First-principles data

| compound | symmetry | method | result |
|---|---|---|---|
| ZrSnSi2O8 | Immm, no. 71 | SevenNet-0 (machine-learned potential) | volume of the unit cell (24 atoms) 248.5 Å³ |
| La2AlO4 | P21/c, no. 14 | r²SCAN | unit cell volume 925.7 Å³; number of atoms in the cell 56 |
| SnSi7 | R3 | GFN1-xTB (tight binding) | unit-cell volume (hexagonal axes, 24 atoms) 493.1 Å³ |
| HgPb3S2Te2 | Cm, no. 8 | GGA-PBEsol | unit-cell volume (Z = 2) 518.9 Å³ |
| HfTiAs | I4/mmm | r²SCAN | unit-cell volume 206.8 Å³; number of formula units Z 4; volume per atom 17.24 Å³ |
| Eu2CrGa8 | P4/mmm, no. 123 | PBE+U | volume of the unit cell (11 atoms) 227.5 Å³ |
| Au4GaGe | P2/m, no. 10 | r²SCAN | cell volume (Z = 1) 108.3 Å³ |
| GaNbO4 | F-43m, no. 216 | r2SCAN+D3(BJ) | unit cell volume (Z = 4) 597.3 Å³ |
| AgSbCl4 | P3m1, no. 156 | DFT-LDA | volume of the unit cell 143.8 Å³; number of formula units Z 1 |
| CaSb2S3O | Cm | HSE | volume of the conventional unit cell (14 atoms) 355.4 Å³ |
| C26H34N4 | P-1, no. 2 | HSE06+D3 | unit cell volume (Z = 1) 515.6 Å³ |
| Cs2GaInI6 | P4/mmm | GGA-PBEsol | unit-cell volume 411.4 Å³; number of formula units Z 1 |
| CuSnP | Pnma, no. 62 | HSE06+D3 | unit cell volume (12 atoms) 220.9 Å³ |
| Mg3Al | Fm-3m, no. 225 | r²SCAN | unit-cell volume (Z = 4) 327.7 Å³; volume per atom 20.48 Å³ |
| SrGaSiH | P3m1, no. 156 | PET-OMat-S (machine-learned potential) | unit cell volume (4 atoms) 75.83 Å³ |
| Ca2MgZn2 | C2/c, no. 15 | r²SCAN | volume of the unit cell 503.0 Å³; number of formula units Z 4 |